Formula & Symmetry & Method & Result \\
\hline
ScGaO$_{3}$ & Cm & SevenNet-l3i5 (machine-learned potential) & cell volume (Z = 4) 232.8 Å³ \\
LaZnSbO & P4/nmm & HSE06 & cell volume 171.8 Å³; number of formula units Z 2; volume per atom 21.48 Å³ \\
Eu(SCN)$_{2}$ (europium(II) thiocyanate) & C2/c & r2SCAN & cell volume 516.3 Å³; number of atoms in the cell 28; volume per atom 18.44 Å³ \\
Ag$_{3}$SiTe$_{4}$ & I$\bar{4}$2m & r2SCAN & cell volume (16 atoms) 488.6 Å³ \\
PoGa$_{2}$Se$_{4}$ & I4/m & r²SCAN+D3(BJ) & cell volume 370.8 Å³; number of formula units Z 2; volume per atom 26.49 Å³ \\
Cd(OH)Br (cadmium hydroxide bromide) & Pnma & r2SCAN & cell volume 279.0 Å³; number of formula units Z 4 \\
HfTaMoIr & F-43m & r2SCAN & cell volume (16 atoms) 268.6 Å³ \\
ZnAl$_{2}$GeSe$_{6}$ & Fdd2 & r²SCAN+rVV10 & cell volume (80 atoms) 1964 Å³ \\
SrNiRhAs$_{2}$ & I$\bar{4}$m2 & r2SCAN & cell volume (10 atoms) 193.7 Å³ \\
TiTa3C2P2 & P3m1 & r2SCAN & cell volume (8 atoms) 105.8 Å³ \\
Li$_{5}$Fe$_{7}$O$_{3}$F$_{13}$ & P1 & r²SCAN+U & cell volume 318.9 Å³; number of formula units Z 1; volume per atom 11.39 Å³ \\
MoSnPb & Ima2 & r2SCAN & cell volume (12 atoms) 261.1 Å³; volume per atom 21.75 Å³ \\
Ti$_{2}$WC$_{2}$Si & P6$_{3}$mc & PET-OMAD-S (machine-learned potential) & cell volume 140.0 Å³; number of atoms in the cell 12; volume per atom 11.67 Å³ \\
RuPd$_{5}$GeSi$_{2}$ & Amm2 & PBEsol & cell volume (Z = 2) 255.7 Å³ \\
Cs$_{6}$CuZnCl$_{10}$ & I$\bar{4}$2m & PET-OMat-S (machine-learned potential) & cell volume (Z = 2) 1313 Å³; volume per atom 36.46 Å³ \\
InGa$_{3}$N$_{4}$ & P$\bar{4}$m2 & PBEsol & cell volume 98.53 Å³; number of formula units Z 1 \\
MgCd2HgSTe3 & Pm & r2SCAN & cell volume 258.6 Å³; number of formula units Z 1 \\
Ba$_{2}$Y$_{2}$Zn$_{8}$O$_{13}$ & Cm & r2SCAN & cell volume (Z = 2) 711.0 Å³ \\
Hg$_{4}$Se$_{3}$Te & R3m & PET-MAD-S 1.6 (machine-learned potential) & cell volume (hexagonal axes) 748.4 Å³; number of formula units Z 3 \\
Ti$_{6}$SnSb & Pm$\bar{3}$ & r2SCAN & cell volume 144.7 Å³; number of atoms in the cell 8 \\
TiPtCuAl & F$\bar{4}$3m & MS-B86bl & cell volume 229.0 Å³; number of formula units Z 4 \\
BiHoLi3Sb & P3m1 & r2SCAN & cell volume (6 atoms) 130.4 Å³; volume per atom 21.73 Å³ \\
ordered Mg$_{0.5}$Zn$_{0.5}$ & Pm$\bar{3}$m & LDA & cell volume (2 atoms) 32.74 Å³; volume per atom 16.37 Å³ \\
Mg3ScS4 & Cmmm & PBEsol & cell volume 278.2 Å³; number of atoms in the cell 16 \\